DFT results

compound & symmetry & method & remark & result \\
\hline
cesium sodium gallium bromide Cs$_2$NaGaBr$_6$ & Fm$\bar{3}$m & r²SCAN & - & unit cell volume 1316 Å³; number of formula units Z 4; volume per atom 32.90 Å³ \\
Ti$_2$GeSiO$_8$ & I$\bar{4}$ & MACE-MPA-0 (machine-learned potential) & - & volume of the conventional unit cell 226.0 Å³; number of atoms in the cell 24 \\
Mn-Cd-Al compound MnCdAl$_2$ & I4/mmm & MACE-MPA-0 (machine-learned potential) & not the ground state & volume of the unit cell 132.8 Å³; number of formula units Z 2 \\
Tl$_4$TeSe$_5$ & I4/m & r²SCAN+rVV10 & - & unit cell volume 545.2 Å³; number of atoms in the cell 20 \\
Y-Pd-Al compound YPd$_2$Al & P6$_3$/mmc & MS-PBEl & - & cell volume V 150.2 Å³; number of atoms in the cell 8 \\
gallium aluminum phosphide GaAlP$_2$ & P$\bar{4}$m2 & revPBE & - & unit cell volume 84.66 Å³; number of atoms in the cell 4 \\
bixbyite Gd$_2$O$_3$ & - & BEEF-vdW & - & volume of the conventional unit cell (Z = 16) 1302 Å³ \\
Mg-Ir-Pt-In compound Mg$_4$IrPtIn$_2$ & P$\bar{6}$m2 & SCAN+rVV10 & - & unit cell volume 150.2 Å³; number of formula units Z 1 \\
Mg$_2$Hg$_3$OTe$_4$ & R3m & MACE-MPA-0 (machine-learned potential) & - & unit cell volume (hexagonal axes) 966.3 Å³; number of atoms in the cell 30 \\
Zr-Ag-Zn compound Zr$_4$AgZn & P4/mmm & r²SCAN & - & volume of the unit cell (6 atoms) 124.9 Å³ \\
MgZr6Sn & P-6m2 & r²SCAN & - & unit cell volume 179.3 Å³; number of formula units Z 1 \\
manganese scandium nitride MnScN$_2$ & P4/nmm & r²SCAN & - & unit-cell volume (80 atoms) 830.4 Å³ \\
sodium barium hydride NaBaH$_3$ & I4/mcm & r²SCAN & - & unit cell volume (20 atoms) 314.8 Å³ \\
plutonium tungsten oxide PuWO$_6$ & R$\bar{3}$ & r²SCAN & - & cell volume (hexagonal axes) 348.0 Å³; number of formula units Z 3 \\
Pb4Sn4Se2Te3S3 & Pm & r²SCAN & - & volume of the unit cell 491.8 Å³; number of formula units Z 1; volume per atom 30.74 Å³ \\
CaTi$_2$O$_4$Cl$_2$ & I4/mmm & rev-vdW-DF2 & - & unit cell volume (Z = 2) 304.9 Å³; volume per atom 16.94 Å³ \\
Li3FeS4 & I-42m & PBE & - & unit cell volume 318.2 Å³; number of formula units Z 2; volume per atom 19.89 Å³ \\
Si$_8$Ge$_3$C$_3$Sn$_2$ & Pm & r²SCAN & - & unit cell volume 286.8 Å³; number of atoms in the cell 16; volume per atom 17.92 Å³ \\
radium barium bromide Ra$_2$Ba$_3$Br$_{10}$ & Immm & r²SCAN+rVV10 & - & unit cell volume 1158 Å³; number of formula units Z 2 \\
Li2AgZnF8 & Cmmm & r²SCAN & - & volume of the unit cell (Z = 2) 267.4 Å³ \\
calcium zinc germanide CaZnGe & P6$_3$/mmc & r²SCAN+SOC & - & unit cell volume 129.7 Å³; number of atoms in the cell 6; volume per atom 21.61 Å³ \\
lanthanum copper aluminum silicide LaCuAlSi$_2$ & I4mm & PBEsol & - & unit cell volume (10 atoms) 179.3 Å³ \\
In3Ga2P5 & R-3m & PBEsol & - & unit-cell volume (hexagonal axes, 30 atoms) 562.8 Å³ \\
Sc2ZrGaN & P4/mmm & SCAN+rVV10 & - & unit-cell volume 83.90 Å³; number of formula units Z 1 \\
lanthanum nickel iodide La$_2$NiI & P6$_3$/mmc & PBEsol & - & unit cell volume (8 atoms) 237.7 Å³ \\
calcium nickel lead silicide CaNi$_4$PbSi$_2$ & P$\bar{6}$m2 & SevenNet-0 (machine-learned potential) & - & unit cell volume (8 atoms) 131.0 Å³ \\
NdTmSiO5 & C2/c & r²SCAN & - & cell volume 875.5 Å³; number of formula units Z 8 \\
SiAs$_2$Se$_5$ & P$\bar{1}$ & r²SCAN+rVV10 & - & unit cell volume (Z = 8) 1734 Å³ \\
WTeO$_5$ & P2$_1$ & r²SCAN+rVV10 & - & unit cell volume 204.7 Å³; number of atoms in the cell 14 \\
Li-In-Al compound Li$_2$In$_3$Al & Pmma & r²SCAN & - & volume of the unit cell (12 atoms) 250.2 Å³; volume per atom 20.85 Å³ \\
Cu-Co-Ni compound Cu$_2$CoNi & I$\bar{4}$m2 & PBEsol & - & unit-cell volume (Z = 2) 86.78 Å³; volume per atom 10.85 Å³ \\
Ni-Fe-Sn compound Ni$_2$FeSn & Fm$\bar{3}$m & PBE & - & volume of the unit cell (16 atoms) 217.1 Å³ \\